DFT results

r2SCAN+rVV10 run on SnCdSbP (No. 9), T = 300 K finished: 50% quantile of the κL-weighted phonon frequency distribution for a 100 nm grain size = 45 cm^-1, 90% quantile of the κL-weighted phonon frequency distribution for a 100 nm grain size = 99 cm^-1
r2SCAN+U run on ZnMn3O7 (R-3), at 300 K finished: 50% quantile of the κL-weighted phonon frequency distribution for a 100 nm grain size = 87 cm^-1, 90% quantile of the κL-weighted phonon frequency distribution for a 100 nm grain size = 257 cm^-1
r2SCAN+rVV10 run on Ir2ZnTe4 (No. 227), T = 300 K finished: 50% quantile of the κL-weighted phonon frequency distribution for a 100 nm grain size = 54 cm^-1, 90% quantile of the κL-weighted phonon frequency distribution for a 100 nm grain size = 136 cm^-1
r²SCAN run on BaMg2As2O8 (No. 148), T = 300 K finished: 50% quantile of the κL-weighted phonon frequency distribution for a 100 nm grain size = 108 cm^-1, 90% quantile of the κL-weighted phonon frequency distribution for a 100 nm grain size = 340 cm^-1
r2SCAN+U run on Mg2FeRuO6 (R3), at 600 K finished: 50% quantile of the κL-weighted phonon frequency distribution for a 100 nm grain size = 106 cm^-1, 90% quantile of the κL-weighted phonon frequency distribution for a 100 nm grain size = 212 cm^-1
r2SCAN+U run on RuFeBa4O8 (No. 65), T = 300 K finished: 50% quantile of the κL-weighted phonon frequency distribution for a 100 nm grain size = 66 cm^-1, 90% quantile of the κL-weighted phonon frequency distribution for a 100 nm grain size = 242 cm^-1
r2SCAN+rVV10 run on In2CaBa2As4 (No. 12), T = 600 K finished: 50% quantile of the κL-weighted phonon frequency distribution for a 100 nm grain size = 40 cm^-1, 90% quantile of the κL-weighted phonon frequency distribution for a 100 nm grain size = 99 cm^-1
r²SCAN run on PtF4 (platinum tetrafluoride) (No. 43), T = 600 K finished: 50% quantile of the κL-weighted phonon frequency distribution for a 100 nm grain size = 43 cm^-1, 90% quantile of the κL-weighted phonon frequency distribution for a 100 nm grain size = 132 cm^-1
r²SCAN run on ZnCuY2As2O2 (No. 115), T = 300 K finished: 50% quantile of the κL-weighted phonon frequency distribution for a 100 nm grain size = 101 cm^-1, 90% quantile of the κL-weighted phonon frequency distribution for a 100 nm grain size = 460 cm^-1
r2SCAN+U run on YCrTeO6 (P-31c), at 600 K finished: 50% quantile of the κL-weighted phonon frequency distribution for a 100 nm grain size = 94 cm^-1, 90% quantile of the κL-weighted phonon frequency distribution for a 100 nm grain size = 267 cm^-1
r²SCAN run on SnZn2SiAs4 (No. 82), T = 300 K finished: 50% quantile of the κL-weighted phonon frequency distribution for a 100 nm grain size = 62 cm^-1, 90% quantile of the κL-weighted phonon frequency distribution for a 100 nm grain size = 139 cm^-1
r²SCAN run on NiHfGe (No. 216), T = 300 K finished: 50% quantile of the κL-weighted phonon frequency distribution for a 100 nm grain size = 83 cm^-1, 90% quantile of the κL-weighted phonon frequency distribution for a 100 nm grain size = 144 cm^-1
r²SCAN run on Bi4Ni4Ti3 (No. 121), T = 300 K finished: 50% quantile of the κL-weighted phonon frequency distribution for a 100 nm grain size = 56 cm^-1, 90% quantile of the κL-weighted phonon frequency distribution for a 100 nm grain size = 112 cm^-1
r²SCAN run on BaSbF5 (No. 57), T = 300 K finished: 50% quantile of the κL-weighted phonon frequency distribution for a 100 nm grain size = 37 cm^-1, 90% quantile of the κL-weighted phonon frequency distribution for a 100 nm grain size = 305 cm^-1
r²SCAN run on delta1-lithium zinc phosphate, T = 300 K finished: 50% quantile of the κL-weighted phonon frequency distribution for a 100 nm grain size = 65 cm^-1, 90% quantile of the κL-weighted phonon frequency distribution for a 100 nm grain size = 107 cm^-1
r²SCAN run on CoCu4Ge2S7 (No. 5), T = 300 K finished: 50% quantile of the κL-weighted phonon frequency distribution for a 100 nm grain size = 51 cm^-1, 90% quantile of the κL-weighted phonon frequency distribution for a 100 nm grain size = 94 cm^-1
r²SCAN run on Gd2MoO3(SeO3)3 (P-1), at 600 K finished: 50% quantile of the κL-weighted phonon frequency distribution for a 100 nm grain size = 48 cm^-1, 90% quantile of the κL-weighted phonon frequency distribution for a 100 nm grain size = 139 cm^-1
r2SCAN+U+rVV10 run on Mo2O5 (Pmmn), at 600 K finished: 50% quantile of the κL-weighted phonon frequency distribution for a 100 nm grain size = 107 cm^-1, 90% quantile of the κL-weighted phonon frequency distribution for a 100 nm grain size = 660 cm^-1
r²SCAN run on Rh3Mg2O8 (No. 12), T = 600 K finished: 50% quantile of the κL-weighted phonon frequency distribution for a 100 nm grain size = 92 cm^-1, 90% quantile of the κL-weighted phonon frequency distribution for a 100 nm grain size = 210 cm^-1
r2SCAN+U run on W(PO4)F (C2/c), at 300 K finished: 50% quantile of the κL-weighted phonon frequency distribution for a 100 nm grain size = 69 cm^-1, 90% quantile of the κL-weighted phonon frequency distribution for a 100 nm grain size = 276 cm^-1
r2SCAN+rVV10 run on Nb2PdSe2S4 (C2/m), at 300 K finished: 50% quantile of the κL-weighted phonon frequency distribution for a 100 nm grain size = 75 cm^-1, 90% quantile of the κL-weighted phonon frequency distribution for a 100 nm grain size = 172 cm^-1
r2SCAN+U run on monoclinic sodium nickelate, T = 600 K finished: 50% quantile of the κL-weighted phonon frequency distribution for a 100 nm grain size = 167 cm^-1, 90% quantile of the κL-weighted phonon frequency distribution for a 100 nm grain size = 364 cm^-1
r²SCAN run on Y2WO6 (yttrium oxytungstate) (No. 19), T = 300 K finished: 50% quantile of the κL-weighted phonon frequency distribution for a 100 nm grain size = 57 cm^-1, 90% quantile of the κL-weighted phonon frequency distribution for a 100 nm grain size = 154 cm^-1
r²SCAN run on AgBa2TeO6 (No. 87), T = 300 K finished: 50% quantile of the κL-weighted phonon frequency distribution for a 100 nm grain size = 65 cm^-1, 90% quantile of the κL-weighted phonon frequency distribution for a 100 nm grain size = 177 cm^-1
r²SCAN run on HoTaO4 (holmium tantalate) (No. 13), T = 600 K finished: 50% quantile of the κL-weighted phonon frequency distribution for a 100 nm grain size = 83 cm^-1, 90% quantile of the κL-weighted phonon frequency distribution for a 100 nm grain size = 456 cm^-1
r2SCAN+U run on BaBi3Fe3TiO12 (R3), at 300 K finished: 50% quantile of the κL-weighted phonon frequency distribution for a 100 nm grain size = 50 cm^-1, 90% quantile of the κL-weighted phonon frequency distribution for a 100 nm grain size = 215 cm^-1
r²SCAN run on La4Al2O9 (P21/c), at 600 K finished: 50% quantile of the κL-weighted phonon frequency distribution for a 100 nm grain size = 46 cm^-1, 90% quantile of the κL-weighted phonon frequency distribution for a 100 nm grain size = 335 cm^-1
r²SCAN run on SnBeAsP (No. 24), T = 300 K finished: 50% quantile of the κL-weighted phonon frequency distribution for a 100 nm grain size = 70 cm^-1, 90% quantile of the κL-weighted phonon frequency distribution for a 100 nm grain size = 189 cm^-1
r2SCAN+U run on Co3Ca2O8 (No. 2), T = 600 K finished: 50% quantile of the κL-weighted phonon frequency distribution for a 100 nm grain size = 112 cm^-1, 90% quantile of the κL-weighted phonon frequency distribution for a 100 nm grain size = 276 cm^-1
r²SCAN run on HgBeS2 (I-42d), at 300 K finished: 50% quantile of the κL-weighted phonon frequency distribution for a 100 nm grain size = 60 cm^-1, 90% quantile of the κL-weighted phonon frequency distribution for a 100 nm grain size = 234 cm^-1
r²SCAN run on PdMg2O4 (No. 65), T = 600 K finished: 50% quantile of the κL-weighted phonon frequency distribution for a 100 nm grain size = 172 cm^-1, 90% quantile of the κL-weighted phonon frequency distribution for a 100 nm grain size = 381 cm^-1
r2SCAN+rVV10 run on Cs2P2S6 (No. 71), T = 300 K finished: 50% quantile of the κL-weighted phonon frequency distribution for a 100 nm grain size = 35 cm^-1, 90% quantile of the κL-weighted phonon frequency distribution for a 100 nm grain size = 89 cm^-1